DFT results

Formula & Symmetry & Theory & Result \\
\hline
Bi1 Ga1 Hf2 Ni2 & P$\bar{4}$m2, #115 & HSE06 hybrid DFT & unit-cell volume 108.4 Å³; number of atoms in the cell 6; volume per atom 18.07 Å³ \\
Ti3Pd2PtIn3 & P-62m & PET-OMat-S (machine-learned potential) & volume of the unit cell (9 atoms) 162.6 Å³ \\